NiAs-type IrSb | r2SCAN meta-GGA | superconducting gap Δ 0.67 meV | relative variation of the superconducting energy gap Δ 49 % | London length λL 40 nm | coherence length in the superconducting state 140 nm | electronic heat capacity coefficient renormalised by electron-phonon coupling 3.9 mJ/(K² mol of formula units) | D(EF) including both spins 0.44 per eV per atom
tetragonal YRu4Sn6 [#121] | PBEsol with spin–orbit coupling | superconducting gap Δ 0.046 meV | London length λL 150 nm | coherence length in the superconducting state 550 nm | electronic heat capacity coefficient renormalised by electron-phonon coupling 23 mJ/(K² mol of formula units) | D(EF) including both spins 0.63 per eV per atom | plasma energy ħω_p 1.5 eV
tetragonal ZrAgSn2 [#129] | PBEsol with spin–orbit coupling | superconducting gap Δ 0.031 meV | London length λL 60 nm | coherence length in the superconducting state 2400 nm | electronic heat capacity coefficient renormalised by electron-phonon coupling 6.5 mJ/(K² mol of formula units) | D(EF) including both spins 0.50 per eV per atom | plasma energy ħω_p 3.9 eV
hexagonal Re3N [#187] | r2SCAN meta-GGA | superconducting gap Δ 0.25 meV | relative variation of the superconducting energy gap Δ 51 % | London length λL 39 nm | coherence length in the superconducting state 370 nm | electronic heat capacity coefficient renormalised by electron-phonon coupling 5.8 mJ/(K² mol of formula units) | D(EF) including both spins 0.41 per eV per atom
HfPdAs [P-62m] | r2SCAN meta-GGA | superconducting gap Δ 0.72 meV | relative variation of the superconducting energy gap Δ 46 % | London length λL 98 nm | coherence length in the superconducting state 50 nm | electronic heat capacity coefficient renormalised by electron-phonon coupling 6.3 mJ/(K² mol of formula units) | D(EF) including both spins 0.49 per eV per atom